According to r2SCAN, LuTaO4 [I41/a] has an electron density of states mass of 9.5 m_e, an effective density of conduction states at 300 K of 7.3e+20 per cm³, a distance to the next conduction band of 0.00 eV, a hole mass of 2.8 m_e, a hole density of states mass of 4.7 m_e and an effective density of valence states at 300 K of 2.5e+20 per cm³.
According to r2SCAN, KNa3WO5 [C2/m] has an electron density of states mass of 10 m_e, an effective density of conduction states at 300 K of 8e+20 per cm³, a distance to the next conduction band of 0.00 eV, a hole mass of 8.3 m_e, a hole density of states mass of 11 m_e and an effective density of valence states at 300 K of 9.4e+20 per cm³.
According to r2SCAN+U, NiSnO3 [R3c] has an electron density of states mass of 0.29 m_e, an effective density of conduction states at 300 K of 3.9e+18 per cm³, a distance to the next conduction band of its spin of 2.30 eV, a hole mass of 6.0 m_e, a hole density of states mass of 15 m_e and an effective density of valence states at 300 K of 1.4e+21 per cm³.
At the r2SCAN level, RbLu(SeO4)2 [C2/m] shows an electron density of states mass of 0.60 m_e, an effective density of conduction states at 300 K of 1.2e+19 per cm³, a distance to the next conduction band of 1.23 eV, a hole mass of 6.8 m_e, a hole density of states mass of 13 m_e and an effective density of valence states at 300 K of 1.1e+21 per cm³.
According to r2SCAN+rVV10, AgC12N2H8Cl [C2] has an electron density of states mass of 4.6 m_e, an effective density of conduction states at 300 K of 2.5e+20 per cm³, a distance to the next conduction band of 0.14 eV, a hole mass of 2.1 m_e, a hole density of states mass of 3.4 m_e and an effective density of valence states at 300 K of 1.5e+20 per cm³.
According to r2SCAN, BaMgO2 [P3_121] has an electron density of states mass of 0.46 m_e, an effective density of conduction states at 300 K of 7.9e+18 per cm³, a distance to the next conduction band of 0.94 eV, a hole mass of 8.8 m_e, a hole density of states mass of 14 m_e and an effective density of valence states at 300 K of 1.3e+21 per cm³.
According to r2SCAN, SrLa2TeO7 [P2_1/c] has an electron density of states mass of 0.68 m_e, an effective density of conduction states at 300 K of 1.4e+19 per cm³, a distance to the next conduction band of 0.31 eV, a hole mass of 5.6 m_e, a hole density of states mass of 6.9 m_e and an effective density of valence states at 300 K of 4.6e+20 per cm³.
At the r2SCAN level, CaZrO3 [Cmcm] shows an electron density of states mass of 0.89 m_e, an effective density of conduction states at 300 K of 2.1e+19 per cm³, a distance to the next conduction band of 0.57 eV, a hole mass of 1.2 m_e, a hole density of states mass of 1.4 m_e and an effective density of valence states at 300 K of 4.1e+19 per cm³.
At the r2SCAN+U level, CaMnTeO6 [P312] shows an electron density of states mass of 6.0 m_e, an effective density of conduction states at 300 K of 3.7e+20 per cm³, a distance to the next conduction band of its spin of 0.03 eV, a hole mass of 12 m_e, a hole density of states mass of 13 m_e and an effective density of valence states at 300 K of 1.2e+21 per cm³.
At the r2SCAN level, leningradite PbCu3V2O8Cl2 shows an electron density of states mass of 5.4 m_e, an effective density of conduction states at 300 K of 3.2e+20 per cm³, a distance to the next conduction band of its spin of 0.01 eV, a hole mass of 1.6 m_e, a hole density of states mass of 2.0 m_e and an effective density of valence states at 300 K of 6.9e+19 per cm³.
At the r2SCAN+rVV10 level, Rb3Pm3ZrS8 [R-3m] shows an electron density of states mass of 0.72 m_e, an effective density of conduction states at 300 K of 1.5e+19 per cm³, a distance to the next conduction band of 0.27 eV, a hole mass of 0.93 m_e, a hole density of states mass of 2.1 m_e and an effective density of valence states at 300 K of 7.5e+19 per cm³.
At the r2SCAN+rVV10 level, RbCa2Cl5 [Immm] shows an electron density of states mass of 0.95 m_e, an effective density of conduction states at 300 K of 2.3e+19 per cm³, a distance to the next conduction band of 0.46 eV, a hole mass of 8.6 m_e, a hole density of states mass of 10 m_e and an effective density of valence states at 300 K of 7.9e+20 per cm³.
At the r2SCAN+U level, ZnCr2SnO6 [R3] shows an electron density of states mass of 2.8 m_e, an effective density of conduction states at 300 K of 1.2e+20 per cm³, a distance to the next conduction band of its spin of 0.11 eV, a distance to the conduction bottom of the other spin of 0.13 eV, a hole mass of 4.3 m_e and a hole density of states mass of 6.9 m_e.
According to r2SCAN, Li6NBr3 [P2_1/c] has an electron density of states mass of 0.37 m_e, an effective density of conduction states at 300 K of 5.7e+18 per cm³, a distance to the next conduction band of 0.52 eV, a hole mass of 14 m_e, a hole density of states mass of 10 m_e and an effective density of valence states at 300 K of 8.4e+20 per cm³.
According to r2SCAN, braggite PdPt3S4 has an electron density of states mass of 0.93 m_e, an effective density of conduction states at 300 K of 2.3e+19 per cm³, a distance to the next conduction band of 1.30 eV, a hole mass of 0.94 m_e, a hole density of states mass of 4.6 m_e and an effective density of valence states at 300 K of 2.4e+20 per cm³.
At the r2SCAN+rVV10 level, C9H12N4S [P-1] shows an electron density of states mass of 18 m_e, an effective density of conduction states at 300 K of 1.9e+21 per cm³, a distance to the next conduction band of 0.07 eV, a hole mass of 23 m_e, a hole density of states mass of 19 m_e and an effective density of valence states at 300 K of 2e+21 per cm³.
At the r2SCAN+rVV10 level, Rb2SmTmS4 [P2/m] shows an electron density of states mass of 1.1 m_e, an effective density of conduction states at 300 K of 2.9e+19 per cm³, a distance to the next conduction band of 0.01 eV, a hole mass of 0.88 m_e, a hole density of states mass of 1.7 m_e and an effective density of valence states at 300 K of 5.6e+19 per cm³.
At the r2SCAN level, Zr2Pt2AlBi [I-42d] shows an electron density of states mass of 0.89 m_e, an effective density of conduction states at 300 K of 2.1e+19 per cm³, a distance to the next conduction band of 0.06 eV, a hole mass of 1.8 m_e, a hole density of states mass of 5.4 m_e and an effective density of valence states at 300 K of 3.1e+20 per cm³.
According to r2SCAN+rVV10, CsYMnTe3 [Cmcm] has an electron density of states mass of 4.8 m_e, an effective density of conduction states at 300 K of 2.6e+20 per cm³, a distance to the next conduction band of its spin of 0.01 eV, a hole mass of 0.84 m_e, a hole density of states mass of 1.2 m_e and an effective density of valence states at 300 K of 3.2e+19 per cm³.
According to r2SCAN+U, Li4CoSnO6 [C2] has an electron density of states mass of 8.8 m_e, an effective density of conduction states at 300 K of 6.5e+20 per cm³, a distance to the next conduction band of its spin of 0.06 eV, a hole mass of 4.6 m_e, a hole density of states mass of 5.2 m_e and an effective density of valence states at 300 K of 2.9e+20 per cm³.
According to r2SCAN+rVV10, C13H10ClNO [P-1] has an electron density of states mass of 11 m_e, an effective density of conduction states at 300 K of 9.1e+20 per cm³, a distance to the next conduction band of 0.00 eV, a hole mass of 8.7 m_e, a hole density of states mass of 6.5 m_e and an effective density of valence states at 300 K of 4.1e+20 per cm³.
According to r2SCAN+rVV10, Sr2MnZrSe5 [Cmc21] has an electron density of states mass of 1.1 m_e, an effective density of conduction states at 300 K of 2.9e+19 per cm³, a distance to the next conduction band of its spin of 0.14 eV, a hole mass of 2.0 m_e, a hole density of states mass of 2.3 m_e and an effective density of valence states at 300 K of 8.7e+19 per cm³.
At the r2SCAN level, Ac3AuO6 [P2/m] shows an electron density of states mass of 1.6 m_e, an effective density of conduction states at 300 K of 5.3e+19 per cm³, a distance to the next conduction band of 2.88 eV, a hole mass of 2.2 m_e, a hole density of states mass of 2.6 m_e and an effective density of valence states at 300 K of 1.1e+20 per cm³.
According to r2SCAN+rVV10, Rb5SbO4Br2 [Amm2] has an electron density of states mass of 0.51 m_e, an effective density of conduction states at 300 K of 9.2e+18 per cm³, a distance to the next conduction band of 2.18 eV, a hole mass of 4.6 m_e, a hole density of states mass of 5.3 m_e and an effective density of valence states at 300 K of 3e+20 per cm³.
At the r2SCAN+U+rVV10 level, CsCo4Cl8 [P3] shows an electron density of states mass of 1.3 m_e, an effective density of conduction states at 300 K of 3.7e+19 per cm³, a distance to the next conduction band of its spin of 0.29 eV, a distance to the conduction bottom of the other spin of 0.34 eV, a hole mass of 5.7 m_e and a hole density of states mass of 9.6 m_e.
At the r2SCAN+rVV10 level, Cs2RbBiCl6 [P21/c] shows an electron density of states mass of 1.5 m_e, an effective density of conduction states at 300 K of 4.5e+19 per cm³, a distance to the next conduction band of 0.01 eV, a hole mass of 3.8 m_e, a hole density of states mass of 4.9 m_e and an effective density of valence states at 300 K of 2.7e+20 per cm³.
According to r2SCAN, AlMoSbO6 [P-31c] has an electron density of states mass of 14 m_e, an effective density of conduction states at 300 K of 1.3e+21 per cm³, a distance to the next conduction band of its spin of 0.00 eV, a hole mass of 10 m_e, a hole density of states mass of 10 m_e and an effective density of valence states at 300 K of 8.1e+20 per cm³.
According to r2SCAN+rVV10, PtC4N2H16Cl6 [Immm] has an electron density of states mass of 4.8 m_e, an effective density of conduction states at 300 K of 2.7e+20 per cm³, a distance to the next conduction band of 0.15 eV, a hole mass of 5.9 m_e, a hole density of states mass of 11 m_e and an effective density of valence states at 300 K of 9.6e+20 per cm³.
According to r2SCAN, YNb(PO4)2(SO4) [Cc] has an electron density of states mass of 6.7 m_e, an effective density of conduction states at 300 K of 4.3e+20 per cm³, a distance to the next conduction band of 0.08 eV, a hole mass of 5.0 m_e, a hole density of states mass of 5.7 m_e and an effective density of valence states at 300 K of 3.4e+20 per cm³.
At the r2SCAN+rVV10 level, NaLi2TaSe4 [P-42m] shows an electron density of states mass of 1.8 m_e, an effective density of conduction states at 300 K of 5.8e+19 per cm³, a distance to the next conduction band of 0.07 eV, a hole mass of 2.2 m_e, a hole density of states mass of 4.0 m_e and an effective density of valence states at 300 K of 2e+20 per cm³.
According to r2SCAN+U, MnCrF5 [C2/c] has an electron density of states mass of 7.4 m_e, an effective density of conduction states at 300 K of 5.1e+20 per cm³, a distance to the next conduction band of its spin of 0.47 eV, a distance to the conduction bottom of the other spin of 1.26 eV, a hole mass of 1.9 m_e and a hole density of states mass of 3.1 m_e.
At the r2SCAN+rVV10 level, Rb2EuMgSb2 [P-4m2] shows an electron density of states mass of 0.32 m_e, an effective density of conduction states at 300 K of 4.6e+18 per cm³, a distance to the next conduction band of its spin of 0.20 eV, a hole density of states mass of 47 m_e, an effective density of valence states at 300 K of 8.1e+21 per cm³ and a distance to the next valence band of its spin of 0.00 eV.